First-principles data

[r2SCAN] Y8AgGe5 (I-4): hull distance = 53 meV per atom, atomisation energy per atom = 4.79 eV atom⁻¹, Fermi-level density of states = 0.51 per eV per atom, bare electronic specific heat coefficient γ = 16.8 mJ/(mol K²), mass density = 5.63 g/cm3